DFT results

monoclinic Ag1 As2 O6 [C2/m] by hybrid DFT (HSE06) → sizes of the largest moments within atomic spheres (Ag) 0.56 μB
hexagonal Ba1 Ge1 O9 Si3 [P-6c2], P_Si, in the growth that favours it most by r²SCAN with HSE06 band edges → formation energy with Fermi level in mid gap 0.63 eV
trigonal zinc monosulfide (ZnS) [P3m1] by hybrid DFT (HSE06) → computed least direct gap 3.40 eV, computed band gap with spin-orbit coupling 3.38 eV; vs measured: ZnS (phase not stated): band gap 3.6 eV (bulk); ZnS (sphalerite, F-43m): band gap 3.8 eV (p-type)
CoCu2AuIn2 [P-4m2] by MACE-MPA-0 (machine-learned potential) → shear modulus (Hill average) 20.60 GPa, Young's modulus (Hill average) 57.41 GPa, elastic constant C11 105.4 GPa, elastic constant C12 79.26 GPa, elastic constant C13 71.41 GPa, elastic constant C33 162.4 GPa
Fe2Ir5Ni2, (001) film, about 11 Å thick (on the ordered crystal's own axes), with Mn for the outermost Fe by DFT (PBEsol) → density of states within about 0.2 eV of the Fermi level 1.210 states/eV per atom, spin polarisation near the Fermi level 11.09 %, largest spin moment on one atom 3.526 μB
orthorhombic Ba3 In2 O9 W1 [Immm] by r²SCAN shifted to the HSE06 gap → refractive index at long wavelengths 2.07, electronic permittivity 4.30, refractive index at 589 nm 2.13, birefringence at long wavelengths 0.006, birefringence at 589 nm 0.007, Abbe number 28
SrBi3 [Pm-3m] by r²SCAN+rVV10 (remark: metallic, and in good metals electrons carry most of the heat) → electronic thermal conductivity by Wiedemann Franz at 300 K (r2SCAN) 17 W/(m K), bulk over shear modulus 3.38, longitudinal sound speed 2.68 km/s, transverse sound speed 1.24 km/s, mean sound speed 1.39 km/s, Debye temperature 131 K, minimum lattice thermal conductivity 0.29 W/(m K)
melt-quenched amorphous Ge39Sb23S38 by r²SCAN with HSE06's shift (remark: a learned potential made the glass) → refractive index at 1550 nm 4.017